DFT results

Within a learned potential, harmonic, at constant volume, without any electrons' part, on a structure that the potential relaxed and DFT didn't, MoCoPd3P5 (space group P21) is found to have a harmonic heat capacity at 298 K by a learned potential of 217 J/(mol K). potassium triiodomercurate (KHgI3) (space group Pna21) was studied in r²SCAN+rVV10, where its phonon entropy Sph(50 K) equals 88.0 J/(mol K), its phonon entropy Sph(100 K) equals 157.5 J/(mol K), its phonon entropy Sph(200 K) equals 239.0 J/(mol K), its phonon entropy Sph(298 K) equals 287.5 J/(mol K), its phonon entropy Sph(600 K) equals 374.5 J/(mol K) and its phonon entropy Sph(1000 K) equals 438.0 J/(mol K).